Calculated properties

Sr2MnHfO6 (space group C2/m, monoclinic); r2SCAN+U and HSE06; static dielectric constant κ 25.5
Hf2Mo3Cr (space group R-3m, rhombohedral); DFT (r2SCAN); density of states at the Fermi level 0.58 per eV per atom